Task: estimate the DFT-LDA result for N substituting for Se (site 4 of 4) in Zr3S2Se4 (space group P3m1) (1 in 16) (remark: doubtful: it includes the strain energy of another functional's geometry).
Answer: substitutional energy 0.57 eV

Task: estimate the r²SCAN+rVV10 result for Ir substituting for Ni (site 2 of 7) in PdNi7Ge4 (space group Pm) (1 in 14).
Answer: substitutional energy 0.19 eV

Task: estimate the r²SCAN result for a Ga-on-Y substitution (Ga<sub>Y</sub>) in YAlN<sub>2</sub> (space group Pna2<sub>1</sub>) (site fraction 1/8).
Answer: substitutional energy 2.49 eV

Q: What does HSE06+D3(BJ) give for a Cd-on-Al substitution (Cd<sub>Al</sub>) in AuAlS<sub>2</sub> (space group Ibam) (site fraction 1/8) (remark: doubtful: it includes the strain energy of another functional's geometry)?
A: The substitutional energy is 2.52 eV.